Computed values

formula & symmetry & case & theory & S (600 K, doping 1e+18 cm⁻³) [μV K⁻¹] & S (600 K, doping 1e+19 cm⁻³) [μV K⁻¹] & S (600 K, doping 1e+20 cm⁻³) [μV K⁻¹] & S (600 K, doping 1e+21 cm⁻³) [μV K⁻¹] \\
\hline
barium acetylide & C2/c, #15 & hole-type charge carriers & r²SCAN + spin-orbit coupling & 821 & 623 & 424 & 229 \\